r2SCAN gives rhombohedral Co$_{5}$Ir [R3m] a volume of the unit cell (hexagonal axes, Z = 9) of 629.6 Å³.

PET-OMAD-S (machine-learned potential) predicts that monoclinic AgPd$_{3}$ [C2/m] has a volume of the unit cell (Z = 2) of 119.9 Å³.

r2SCAN gives AlB2-type B$_{2}$Yb a volume of the unit cell (Z = 1) of 34.68 Å³ and a volume per atom of 11.56 Å³.

r2SCAN+rVV10 gives tetragonal SeSiZr [P4/nmm] a volume of the unit cell of 110.9 Å³ and a number of formula units Z of 2.

r2SCAN+U+rVV10 gives orthorhombic Ni$_{2}$O$_{4}$Si [Cmmm] a volume of the unit cell (Z = 2) of 135.1 Å³.

r2SCAN+rVV10 gives tetragonal ordered Cd$_{0.5}$Zn$_{0.5}$Se [I-42d] a volume of the unit cell (16 atoms) of 403.4 Å³ and a volume per atom of 25.21 Å³.

HSE06 gives orthorhombic NOSb [I2$_{1}$2$_{1}$2$_{1}$] a volume of the unit cell of 246.6 Å³, a number of formula units Z of 4 and a volume per atom of 20.55 Å³.

r2SCAN gives MgGeP2 [I-42d] a volume of the unit cell of 352.8 Å³ and a number of atoms in the cell of 16.

PBE+D3(BJ) predicts that orthorhombic Bi$_{4}$BrCl$_{3}$O$_{4}$ [Amm2] has a volume of the unit cell of 461.7 Å³ and a number of formula units Z of 2.

RPBE gives orthorhombic CrO$_{4}$Ta [Cmmm] a volume of the unit cell of 135.0 Å³, a number of formula units Z of 2 and a volume per atom of 11.25 Å³.

PBE gives tetragonal As$_{4}$Co$_{3}$Sc$_{2}$ [I4/mmm] a volume of the unit cell (36 atoms) of 559.4 Å³ and a volume per atom of 15.54 Å³.

HSE06 gives InAlO3 [P63/mmc] a volume of the unit cell (Z = 2) of 108.2 Å³.

r2SCAN+U gives orthorhombic CoLa$_{8}$Ni$_{3}$O$_{16}$ [Pmma] a volume of the unit cell (56 atoms) of 769.4 Å³.

LAK predicts that cubic O$_{6}$OsSr$_{2}$Ti [Fm-3m] has a volume of the unit cell of 499.8 Å³ and a number of atoms in the cell of 40.

r2SCAN gives Sr3CaAg2Sb2 [P-4m2] a volume of the unit cell of 241.6 Å³, a number of formula units Z of 1 and a volume per atom of 30.19 Å³.

r2SCAN predicts that hexagonal CaCd$_{2}$ [P6/mmm] has a volume of the unit cell of 77.67 Å³, a number of formula units Z of 1 and a volume per atom of 25.89 Å³.

MACE-MPA-0 (machine-learned potential) predicts that rhombohedral AlGa$_{2}$O$_{6}$Sc [R-3] has a volume of the unit cell (hexagonal axes, 30 atoms) of 315.9 Å³ and a volume per atom of 10.53 Å³.

PET-OMAD-S (machine-learned potential) gives rhombohedral AsCdClZn [R3m] a volume of the unit cell (hexagonal axes) of 306.4 Å³ and a number of formula units Z of 3.

PBE0 gives scheelite-type GeO$_{4}$Zr a volume of the unit cell of 249.4 Å³, a number of atoms in the cell of 24 and a volume per atom of 10.39 Å³.

PBEsol predicts that tetragonal ClI$_{2}$NY$_{2}$ [P-4m2] has a volume of the unit cell (Z = 1) of 151.5 Å³.

r2SCAN+D3(BJ) predicts that tetragonal N$_{11}$Na$_{3}$V$_{6}$ [P4bm] has a volume of the unit cell (Z = 2) of 544.0 Å³.

r2SCAN+rVV10 predicts that monoclinic C$_{2}$H$_{9}$GaN$_{2}$ [Cc] has a volume of the unit cell (Z = 8) of 1000 Å³.

HSE06 predicts that Cs2MgSnH6 [Fm-3m] has a volume of the unit cell (40 atoms) of 694.4 Å³.

r2SCAN gives fluorite-type AuGa$_{2}$ a volume of the unit cell (12 atoms) of 227.7 Å³.